| Compound | Space group | Case | Functional | Result |
|---|---|---|---|---|
| TaPd6Zn | P4/mmm | at 12 GPa | r²SCAN | ΔV/V$_0$ -5.264 % |
| Pnma TiSi(210) on I4/mmm WSi2(001) | - | - | r2SCAN+rVV10 | interface separation energy 2.65 J/m2; minimum atom–atom distance between film and substrate 2.26 Å; V$_{CPD}$ -0.14 eV |